First-principles data

According to DFT (r2SCAN), monoclinic MnNi$_{3}$ in C2/m, monoclinic has a ħω_p of 5.83 eV, a root mean square (RMS) electron velocity on the Fermi surface of 4.41 ×10⁵ m/s, a ρ$_{0λ}$ product of 8.34 ×10⁻¹⁶ Ω m², a lowest free-carrier plasma energy of 5.20 eV, an ω$_{p}$,max of 6.54 eV and a ρ$_{0λ}$ along the best axis of 5.85 ×10⁻¹⁶ Ω m².